Computed values

TlSe-type InGaSe₂ | Hartree-Fock | volume of the conventional unit cell 502.7 Å³ | number of atoms in the cell 16
tetragonal CaTi₂SnS₆ (P4/mmm) | PET-OMAD-S (machine-learned potential) | conventional cell volume 205.2 Å³ | number of atoms in the cell 10 | volume per atom 20.52 Å³
tetragonal Mg₃In₄Ga (I4/mmm) | DFT (r2SCAN) | unit cell volume 360.6 Å³ | number of atoms in the cell 16
hexagonal Rh₂Zn₄GeSi (P6̄m2) | PET-OMat-S (machine-learned potential) | volume of the conventional unit cell 122.5 Å³ | number of formula units Z 1 | volume per atom 15.32 Å³
Cs2Se5 (P212121) | r2SCAN+rVV10 | cell volume V (28 atoms) 971.9 Å³ | volume per atom 34.71 Å³
cubic Ni₂PdSn (Fm3̄m) | DFT-PBE | unit cell volume 227.4 Å³ | number of formula units Z 4
beta-AgI | AM05 | cell volume V 137.4 Å³ | number of atoms in the cell 4
KMo3Te3 (P63/m) | r2SCAN-L | cell volume 382.1 Å³ | number of atoms in the cell 14
trigonal BaRe₂O₈ (P3̄m1) | r2SCAN+rVV10 | unit-cell volume (11 atoms) 193.9 Å³
triclinic HfSnMoTe₆ (P1) | r2SCAN+rVV10 | unit cell volume (72 atoms) 2170 Å³
hexagonal IrCu₇ (P6̄m2) | DFT-PBEsol | volume of the unit cell 104.0 Å³ | number of atoms in the cell 8
orthorhombic LiY₂AlB₈ (Amm2) | DFT (r2SCAN) | volume of the unit cell (24 atoms) 242.6 Å³